According to PET-OMat-S (machine-learned potential), TiGe2O6 [C222] has a unit-cell volume of 326.2 Å³ and a number of formula units Z of 2. At the MACE-MPA-0 (a learned potential that was trained on PBE), at its own relaxed structure and not DFT's level, tetragonal gadolinium dicarbide shows a conventional cell volume (Z = 2) of 87.36 Å³. According to r2SCAN, monoclinic Ba2PtAg [P2_1/m, #11] has a unit cell volume of 259.4 Å³ and a number of atoms in the cell of 8. According to optB88-vdW, PbSiCl6 [C2] has a unit cell volume (Z = 2) of 459.6 Å³. At the PBEsol level, hexagonal K5AgS3 [P-62m, #189] shows a cell volume of 288.3 Å³ and a number of atoms in the cell of 9. According to r2SCAN+U, rhombohedral Ca6Co3RhO12 [R-3, #148] has a unit cell volume (hexagonal axes) of 764.9 Å³ and a number of formula units Z of 3. At the rVV10 level, rhombohedral manganese disulfide [R-3m, #166] shows a unit-cell volume (hexagonal axes, 9 atoms) of 168.2 Å³ and a volume per atom of 18.69 Å³. At the r2SCAN level, monoclinic Cr2WMoO8 [C2, #5] shows a unit cell volume of 246.7 Å³ and a number of formula units Z of 2. According to r2SCAN, Ti2RhCu2Ge2Si2 [Cmcm] has a unit-cell volume (36 atoms) of 511.2 Å³ and a volume per atom of 14.20 Å³. At the MACE-MPA-0 (machine-learned potential) level, CsCl-type neptunium monotelluride shows a unit cell volume of 52.94 Å³ and a number of atoms in the cell of 2. According to r2SCAN, orthorhombic Ti2SnO6 [Pnnm, #58] has a cell volume V (Z = 2) of 197.5 Å³ and a volume per atom of 10.97 Å³. According to HSE06, orthorhombic ZnPb3S3Se [Amm2, #38] has a unit-cell volume (16 atoms) of 401.3 Å³ and a volume per atom of 25.08 Å³. At the r2SCAN level, rhombohedral ordered Hg0.5Cd0.5S0.5Te0.5 [R3m, #160] shows a unit-cell volume (hexagonal axes, 12 atoms) of 366.4 Å³. At the r2SCAN level, Mg3Ta2N4 [C2/m] shows a volume of the unit cell of 1245 Å³ and a number of atoms in the cell of 108. According to r2SCAN-L, LaGaSi [P-6m2] has a conventional cell volume (3 atoms) of 67.00 Å³. According to PBEsol, K2CaIBr3 [Cm] has a unit-cell volume (14 atoms) of 475.4 Å³.